Crystal; Symmetry; Method; Result
hafnium disulfide; R3̄m, no. 166; DFT-r2SCAN; "explicit (electron-phonon) part of the temperature derivative of the energy gap at 300 K -0.18 meV/K; fixed-lattice el-ph contribution to ΔEg(ZPR) -105 meV; vibrational correction to the static bandgap at 300 K without lattice expansion -126 meV"
Cu₂CdSiS₄; Pmn2₁, no. 31; DFT-r2SCAN; "slope of Eg(T) at T = 300 K -0.37 meV/K; zero-point renormalization of the band gap -105 meV; vibrational correction to the energy gap at 300 K including zero-point motion -171 meV; Eg(300 K) − Eg(0 K) -66 meV; mean ε∞ 6.70"
ordered InAs₀.₇₅P₀.₂₅; P4̄3m, no. 215; DFT-r2SCAN; "slope of Eg(T) at T = 300 K -0.26 meV/K; zero-point renormalization of the band gap -45 meV; vibrational correction to the energy gap at 300 K including zero-point motion -98 meV; Eg(300 K) − Eg(0 K) -53 meV; mean ε∞ 12.10"
ordered GaAs₀.₇₅P₀.₂₅; P4̄3m, no. 215; DFT-r2SCAN; "lattice dilation term of the bandgap temperature coefficient at 300 K -0.13 meV/K; ΔEg from zero-point lattice expansion -33 meV; implicit (lattice dilation) shift of Eg at 300 K from its static-lattice value -52 meV"